Calculated properties

AuYLa in Amm2, orthorhombic | DFT-r2SCAN | Drude plasma frequency 2.66 eV | rms Fermi velocity ⟨v_F²⟩^(1/2) 3.19 ×10⁵ m/s | ρ·λ 23.4 ×10⁻¹⁶ Ω m² | minimum plasma frequency 2.61 eV | maximum Drude plasma frequency 2.71 eV | figure of merit ρλ along the optimal transport axis 22.4 ×10⁻¹⁶ Ω m²
CrAgRb₂Se₄ in Fddd, orthorhombic | r2SCAN+rVV10 | Drude plasma frequency 1.00 eV | rms Fermi velocity ⟨v_F²⟩^(1/2) 1.58 ×10⁵ m/s | ρ·λ 82.1 ×10⁻¹⁶ Ω m² | minimum plasma frequency 0.28 eV | maximum Drude plasma frequency 1.44 eV | figure of merit ρλ along the optimal transport axis 39.9 ×10⁻¹⁶ Ω m²
CuRuY in Imma, orthorhombic | DFT-r2SCAN | Drude plasma frequency 4.25 eV | rms Fermi velocity ⟨v_F²⟩^(1/2) 4.60 ×10⁵ m/s | ρ·λ 13.2 ×10⁻¹⁶ Ω m² | minimum plasma frequency 3.45 eV | maximum Drude plasma frequency 5.43 eV | figure of merit ρλ along the optimal transport axis 8.05 ×10⁻¹⁶ Ω m²
Y₃Te₄ in Pbam, orthorhombic | r2SCAN+rVV10 | Drude plasma frequency 2.19 eV | rms Fermi velocity ⟨v_F²⟩^(1/2) 4.92 ×10⁵ m/s | ρ·λ 51.7 ×10⁻¹⁶ Ω m² | minimum plasma frequency 1.67 eV | maximum Drude plasma frequency 2.97 eV | figure of merit ρλ along the optimal transport axis 28.2 ×10⁻¹⁶ Ω m²
PtNi₃ in Imm2, orthorhombic | DFT-r2SCAN | Drude plasma frequency 5.47 eV | rms Fermi velocity ⟨v_F²⟩^(1/2) 3.84 ×10⁵ m/s | ρ·λ 8.40 ×10⁻¹⁶ Ω m² | minimum plasma frequency 4.94 eV | maximum Drude plasma frequency 6.15 eV | figure of merit ρλ along the optimal transport axis 6.39 ×10⁻¹⁶ Ω m²
Pt₉Co₄Ti₁₁ in P2/m, monoclinic | DFT-r2SCAN | Drude plasma frequency 2.44 eV | rms Fermi velocity ⟨v_F²⟩^(1/2) 2.34 ×10⁵ m/s | ρ·λ 21.6 ×10⁻¹⁶ Ω m² | minimum plasma frequency 1.83 eV | maximum Drude plasma frequency 3.00 eV | figure of merit ρλ along the optimal transport axis 15.2 ×10⁻¹⁶ Ω m²
Y3In2Al2 in C2/m | DFT-r2SCAN | Drude plasma frequency 2.96 eV | rms Fermi velocity ⟨v_F²⟩^(1/2) 3.49 ×10⁵ m/s | ρ·λ 21.2 ×10⁻¹⁶ Ω m² | minimum plasma frequency 2.64 eV | maximum Drude plasma frequency 3.47 eV | figure of merit ρλ along the optimal transport axis 15.7 ×10⁻¹⁶ Ω m²
Sn₆Au₃La₂ in Cmcm, orthorhombic | DFT-r2SCAN | Drude plasma frequency 2.70 eV | rms Fermi velocity ⟨v_F²⟩^(1/2) 4.30 ×10⁵ m/s | ρ·λ 31.9 ×10⁻¹⁶ Ω m² | minimum plasma frequency 2.61 eV | maximum Drude plasma frequency 2.79 eV | figure of merit ρλ along the optimal transport axis 29.8 ×10⁻¹⁶ Ω m²